{"formula": "Pb₈Zr₇MoO₂₄", "sg": "Pm3̄m", "xc": "r²SCANh", "remark": "with spin-orbit coupling", "energy above the convex hull of competing phases [meV atom⁻¹]": 135}
{"formula": "AgCdInPo₃", "sg": "Cm", "xc": "r²SCAN+rVV10", "remark": "with spin-orbit coupling", "energy above the convex hull of competing phases [meV atom⁻¹]": 61}